First-principles data

MnScF7 (P2_1) by r2SCAN+U → stiffness coefficient c44 46.5 GPa, stiffness coefficient c55 17.7 GPa, stiffness coefficient c66 91.5 GPa, stiffness coefficient c15 8.6 GPa, stiffness coefficient c25 1.8 GPa, stiffness coefficient c35 11.6 GPa
beta-CuAlCl4 by r2SCAN+rVV10 and r2SCAN → stiffness coefficient c11 31.5 GPa, stiffness coefficient c12 12.6 GPa, stiffness coefficient c13 7.5 GPa, stiffness coefficient c22 21.5 GPa, stiffness coefficient c23 7.9 GPa, stiffness coefficient c33 39.1 GPa
Cu2TiGa (Fm-3m) by DFT-r2SCAN → stiffness coefficient c11 176 GPa, stiffness coefficient c12 139 GPa, stiffness coefficient c44 101 GPa
SiCl4 (P21/c) by r2SCAN+rVV10 → stiffness coefficient c46 -0.5 GPa
VO2F (Pnma) by r2SCAN+rVV10 → stiffness coefficient c44 37.8 GPa, stiffness coefficient c55 25.7 GPa, stiffness coefficient c66 36.3 GPa
Sc8RuZn2 (C2/m) by DFT-r2SCAN → stiffness coefficient c44 50.5 GPa, stiffness coefficient c55 14.7 GPa, stiffness coefficient c66 50.3 GPa, stiffness coefficient c15 0.4 GPa, stiffness coefficient c25 1.8 GPa, stiffness coefficient c35 -1.6 GPa
Sc5Cu4Zn (P4/mmm) by DFT-r2SCAN → stiffness coefficient c11 138 GPa, stiffness coefficient c12 69.2 GPa, stiffness coefficient c13 71.7 GPa, stiffness coefficient c33 135 GPa, stiffness coefficient c44 57.0 GPa, stiffness coefficient c66 56.4 GPa
ZnSc6S5 (C2/m) by DFT-r2SCAN → stiffness coefficient c11 173 GPa, stiffness coefficient c12 49.1 GPa, stiffness coefficient c13 63.6 GPa, stiffness coefficient c22 173 GPa, stiffness coefficient c23 64.8 GPa, stiffness coefficient c33 157 GPa
Ca3AlO (Pm-3m) by DFT-r2SCAN → stiffness coefficient c11 77.1 GPa, stiffness coefficient c12 43.9 GPa, stiffness coefficient c44 50.1 GPa
Sc2N (I41/amd) by DFT-r2SCAN → stiffness coefficient c11 234 GPa, stiffness coefficient c12 78.5 GPa, stiffness coefficient c13 69.1 GPa, stiffness coefficient c33 188 GPa, stiffness coefficient c44 95.7 GPa, stiffness coefficient c66 93.3 GPa
π-phase Mg3FeAl9Si5 by DFT-r2SCAN → stiffness coefficient c11 190 GPa, stiffness coefficient c12 65.4 GPa, stiffness coefficient c13 30.8 GPa, stiffness coefficient c33 184 GPa, stiffness coefficient c44 37.0 GPa
YbBr2 (Pbcn) by r2SCAN+rVV10 → stiffness coefficient c44 10.3 GPa, stiffness coefficient c55 11.5 GPa, stiffness coefficient c66 17.5 GPa
Ba13Nb14O42 (P-1) by DFT-r2SCAN → stiffness coefficient c44 106 GPa, stiffness coefficient c55 93.7 GPa, stiffness coefficient c66 108 GPa, stiffness coefficient c14 8.5 GPa, stiffness coefficient c15 -7.1 GPa, stiffness coefficient c16 -15.3 GPa
delafossite CoPdO2 by r2SCAN+U → stiffness coefficient c11 350 GPa, stiffness coefficient c12 129 GPa, stiffness coefficient c13 134 GPa, stiffness coefficient c33 617 GPa, stiffness coefficient c44 60.5 GPa, stiffness coefficient c14 -4.8 GPa
C10H19NO (P2_1) by r2SCAN+rVV10 → stiffness coefficient c11 35.2 GPa, stiffness coefficient c12 4.9 GPa, stiffness coefficient c13 8.8 GPa, stiffness coefficient c22 18.9 GPa, stiffness coefficient c23 9.7 GPa, stiffness coefficient c33 15.3 GPa
La2MnPd3Ge4 (P-4m2) by DFT-r2SCAN → stiffness coefficient c11 167 GPa, stiffness coefficient c12 58.6 GPa, stiffness coefficient c13 90.9 GPa, stiffness coefficient c33 143 GPa, stiffness coefficient c44 53.2 GPa, stiffness coefficient c66 32.2 GPa